Simulation summary

Compound; Space group; Functional; Remark; Result
Ta3Os3SiB2; P-62m, hexagonal; r2SCAN; -; "volume of the unit cell 236.3 Å³; number of atoms in the cell 18"
CaCdBr2; R-3m, rhombohedral; PBEsol; doubtful: two programs disagree under PBEsol; "volume of the unit cell (hexagonal axes) 471.9 Å³; number of atoms in the cell 12"
KS6Br; P-1, triclinic; r2SCAN+rVV10; -; "volume of the unit cell 228.1 Å³; number of atoms in the cell 8; volume per atom 28.51 Å³"
B20 cobalt monosilicide; -; PBEsol; -; "volume of the unit cell 84.39 Å³; number of formula units Z 4"